crystal	symmetry	method	unit cell volume (10 atoms) [Å³]
tetragonal TiZrCa₂O₆	P4/mmm, No. 123	MACE-MPA-0 (machine-learned potential)	131.6